Calculated properties

## NdSm3Cu2O8 (space group #99)
DFT (r2SCAN) results
m_e*: 0.83 mₑ

## Ba2Ag4Sn3Bi (space group #115)
GAM results
DOS near E_F (about ±0.2 eV): 0.509 states/eV per atom

## In4NAs3 (space group #38), -0.75% biaxial strain in the (001) plane
DFT (r2SCAN) results
theoretical band gap: 0.00 eV

## La6CSb2 (space group #225)
r2SCAN+rVV10 results
ρ: 7.01 g/cm^3

## Nb5CuAl4 (space group #123)
hybrid DFT (HSE06) results
theoretical band gap: 0.00 eV

## H4SnP2F2 (space group C2/m), -2% biaxial strain in the (001) plane
HSE06+D3(BJ) results
theoretical minimum vertical band gap: 2.530 eV
ΔE vs. the undeformed cell: 2.527 meV per atom
mean biaxial stress (tension positive): -1.481 GPa

## Co5Ir3 (space group Cmmm)
DFT (r2SCAN) results
maximum ρλ over the transport axes: 8.49 ×10⁻¹⁶ Ω m²
current spin polarization: 10 %

## Zr2Pt2GaSb (space group I-42d)
DFT (r2SCAN) results
formation energy relative to the convex hull: 0.0 meV per atom
cohesive energy E_c: 5.83 eV/atom
ρ: 10.2 g/cm^3
E_form (SOC): -1.135 eV/atom